Simulation summary

Within r2SCAN, Ti13Nb3 [Amm2, orthorhombic] is found to have a bare plasma frequency ω_pl of 3.23 eV, a root-mean-square Fermi velocity of 2.42 ×10⁵ m/s, a ρλ of 12.2 ×10⁻¹⁶ Ω m², a plasma frequency along the direction where it is lowest of 3.15 eV, an ω_p,max of 3.32 eV and a resistivity scaling figure of merit ρλ for the best axis of 11.7 ×10⁻¹⁶ Ω m².